DFT results

With r2SCAN+rVV10, we obtain for AuZrAsO5 in C2/c a mean electron effective mass of 0.64 m_e. With DFT-r2SCAN, we obtain for Mg3PtH6 in Cmc21, orthorhombic a mean electron effective mass of 1.10 m_e. Calculations on C20H23N3O7 in P1, triclinic with r2SCAN+rVV10 yield a mean electron effective mass of 5.80 m_e. With DFT-r2SCAN, we obtain for Cd4ZnSTe2Se2 in C2, monoclinic a mean electron effective mass of 0.10 m_e. Calculations on RbBeMnS3 in Cmcm with DFT-r2SCAN yield a mean electron effective mass of 1.40 m_e. Calculations on MgGa2Se2Te2 in C2, monoclinic with DFT (LDA) yield a mean electron effective mass of 0.15 m_e. Calculations on C13H10N4O in P-1, triclinic with r2SCAN+rVV10 yield a mean electron effective mass of 2.50 m_e. With optB88-vdW, we obtain for Pb2BO3Br in P321 a mean electron effective mass of 1.02 m_e. With WC, we obtain for CaCd3Se2Te2 in P3m1, trigonal a mean electron effective mass of 0.11 m_e. With r2SCAN+rVV10, we obtain for La2AuGaSe5 in Cmc21 a mean electron effective mass of 0.24 m_e. Calculations on LiTl4I5 in R-3m with r2SCAN+rVV10 yield a mean electron effective mass of 0.40 m_e. With DFT-r2SCAN, we obtain for RbAgCdTe2 in I-4m2 a mean electron effective mass of 0.17 m_e. With DFT-r2SCAN, we obtain for SrReH9 in P63/mmc, hexagonal a mean electron effective mass of 1.50 m_e. Calculations on Cd3PCl3 in Pm, monoclinic with r2SCAN+D4 yield a mean electron effective mass of 0.25 m_e. With DFT-r2SCAN, we obtain for CsCuZrS3 in Cmcm a mean electron effective mass of 0.91 m_e.